Crystal & Symmetry & Method & Volume-normalised absorption cross-section of a small spherical particle in water over 400–700 nm [μm²/μm³] & Volume-normalised absorption cross-section of a small spherical particle in water over 700–1350 nm [μm²/μm³] \\
\hline
Au2GaAl6 & Immm & r2SCAN & 6.6 & 9.2 \\
V2Rh3 & Immm & r2SCAN & 6.0 & 2.9 \\